Calculated properties

Ba3MgZn2Cu6 (space group C2/m) was studied in HSEsol (remark: doubtful: it includes the strain energy of another functional's geometry), where its ΔE_mix vs. R-3m BaMgCu2 and R-3m BaZnCu2 equals 5.517 meV/atom.